Computed values

[r²SCAN] hexagonal Ti3Ir2Ga3 (P-62m): electric field gradient Vzz at Ti = 5.23 ×10²¹ V/m², η of the EFG at Ti = 0.53, Ti quadrupolar coupling constant CQ (absolute value) = 31.2 MHz, highest zero-field quadrupole resonance frequency of the Ti nuclei = 6.50 MHz, electric field gradient Vzz at Ga = -6.50 ×10²¹ V/m², η of the EFG at Ga = 0.16
[HSE06] orthorhombic Nb4AsP3 (Pmm2), under biaxial strain of -3% in the (001) plane (remark: without LO-TO splitting): maximum zone-center phonon frequency (no LO-TO splitting) = 410 cm⁻¹
[r2SCAN+rVV10] orthorhombic Sr2GeS4 (Ama2): 4s-projected electron count per Ge site in the occupied bands = 1.2, barycentre of the filled part of the Ge 4s band referenced to the valence band edge Ev = -9.45 eV, 4p-projected electron count per Ge site in the occupied bands = 2.2, 3p-projected electron count per S site in the occupied bands = 5.0, barycentre of the filled part of the S 3p band referenced to the valence band edge Ev = -1.52 eV
[r2SCAN+rVV10] TiN (001) in contact with BeO (11−20) (wurtzite structure) (remark: this method failed a lab check: a work of adhesion's change between two substrates): work of interfacial separation per unit area = 0.470 J m-2, min(W_sep, 2γ_metal) = 0.472 J m-2, Young–Dupré contact angle = 137 degrees